Task: estimate the GGA-PBEsol result for YB6 (Pm-3m).
Answer: cell volume V 67.67 Å³ and number of atoms in the cell 7

Task: estimate the GGA-PBEsol result for HfNb2Mo3N6 (P312).
Answer: volume of the unit cell 124.2 Å³ and number of atoms in the cell 12

Q: What does r²SCAN give for V6Ge2P (P-62m)?
A: The conventional cell volume (Z = 1) is 120.2 Å³.

Task: estimate the PET-OMat-S (machine-learned potential) result for SnV5 (Cmmm).
Answer: unit cell volume (12 atoms) 176.2 Å³

Task: estimate the r²SCAN+rVV10 result for Ba(OH)2·H2O (Cm).
Answer: volume of the conventional unit cell 169.8 Å³ and number of formula units Z 2

Task: estimate the r²SCAN result for NaAlSi (P4/nmm).
Answer: unit-cell volume (6 atoms) 124.0 Å³

Q: What does DFT-LDA give for GeTe3 (P4/mmm)?
A: The volume of the unit cell (4 atoms) is 115.5 Å³.

Task: estimate the r²SCAN result for Rb2InBiI6 (Fm-3m).
Answer: unit-cell volume 1970 Å³ and number of formula units Z 4

Q: What does MS2 give for tetragonal FeTe (P4/nmm)?
A: The unit cell volume (4 atoms) is 90.16 Å³ and the volume per atom is 22.54 Å³.

Q: What does r²SCAN give for ReBiCs2O6 (C2/c)?
A: The cell volume V (Z = 4) is 1003 Å³ and the volume per atom is 25.07 Å³.

Q: What does r²SCAN give for HgAs2 (P43212)?
A: The unit cell volume (12 atoms) is 316.8 Å³.

Task: estimate the r²SCAN+D3(BJ) result for BiSb5Te9 (Cm).
Answer: conventional cell volume 994.1 Å³ and number of atoms in the cell 30

Task: estimate the r²SCAN result for RhSrGe3 (I4mm).
Answer: unit cell volume 201.3 Å³, number of formula units Z 2 and volume per atom 20.13 Å³

Q: What does r²SCAN give for Ga3MnLa (Pm-3m)?
A: The volume of the conventional unit cell is 102.0 Å³ and the number of atoms in the cell is 5.

Task: estimate the r²SCAN result for Ga4BaO7 (Pnma).
Answer: unit cell volume (Z = 4) 676.3 Å³

Task: estimate the r²SCAN result for GdSeO3Br (Pnma).
Answer: conventional cell volume 481.2 Å³ and number of formula units Z 4